According to r2SCAN+rVV10 with HSE06 band edges, RbBr (100) on ZnSiAs2 (100) has a valence band step from ZnSiAs2 to RbBr of -1.51 eV and a conduction band step from ZnSiAs2 to RbBr of 2.15 eV.
At the DFT-r2SCAN level, monoclinic BeSnAsP (Cc) (at 300 K) shows a κ_L,a of 27 W m-1 K-1, a κ_ph ∥ b of 28 W m-1 K-1 and a lattice thermal conductivity along the c axis of 27 W m-1 K-1.
According to DFT-r2SCAN, monoclinic Ba3Pd4Ag2 (C2/m) has a V_zz(Ag) of 12.5 ×10²¹ V/m² and a silver electric field gradient (EFG) asymmetry parameter of 0.69.
At the DFT-r2SCAN level, α-LiIO3 shows a DOS effective mass m_d* of the conduction band of 1.6 mₑ, a CB effective density of states at 300 K of 5.3e+19 per cm³, a ΔE to next CB of 0.83 eV, a hole mass of 6.1 mₑ, a DOS effective mass m*_DOS (holes) of 16 mₑ and a 300 K effective density of valence-band states N_V of 1.6e+21 per cm³.